Q: What does r2SCAN meta-GGA give for cubic actinium mononitride (No. 225)?
A: The magnetic moment is 0.00 μB/atom.

Task: estimate the r2SCAN meta-GGA result for Hf2ZrTa3Cr6 (Cmmm).
Answer: magnetic moment 0.69 μB/atom